First-principles data

| formula | space group | theory | result | measured |
|---|---|---|---|---|
| PuSbO5 | C2/c | r2SCAN+U | energy above hull 10 meV/atom; density 7.64 g/cm³ | - |
| Cs₂LiAcCl₆ | Fm3̄m | r2SCAN+rVV10 | energy above hull 44 meV/atom; cohesive energy 4.01 eV/atom; density 3.79 g/cm³; formation energy with spin-orbit coupling -2.523 eV/atom | - |
| Li2Ba2NpS5 | C2/m | r²SCAN | energy above hull 0.0 meV/atom; cohesive energy 4.69 eV/atom; density 4.64 g/cm³; formation energy with spin-orbit coupling -2.054 eV/atom | - |
| Gd₄NS₃Cl₃ | P6₃mc | r²SCAN | energy above hull 0.0 meV/atom; cohesive energy 5.45 eV/atom; density 5.80 g/cm³ | - |
| TlCa₂AcSe₄ | P2/m | r2SCAN+rVV10 | energy above hull 73 meV/atom; cohesive energy 4.61 eV/atom; density 5.87 g/cm³; formation energy with spin-orbit coupling -1.912 eV/atom | - |
| C₁₄H₁₆O₈S | P2₁ | r2SCAN+rVV10 | energy above hull 237 meV/atom; cohesive energy 4.81 eV/atom; density 1.58 g/cm³ | - |
| caesium bismuth telluride (CsBi₄Te₆) | C2/m | r2SCAN+rVV10 | energy above hull 7 meV/atom; cohesive energy 2.80 eV/atom; density 7.07 g/cm³; formation energy with spin-orbit coupling -0.378 eV/atom | density = 7.088 g/cm³ (single crystal, 293 K, X-ray density, single-crystal X-ray diffraction) |
| NaNpWO₄(SO₄) | C2 | r2SCAN+U | energy above hull 14 meV/atom; density 6.42 g/cm³ | - |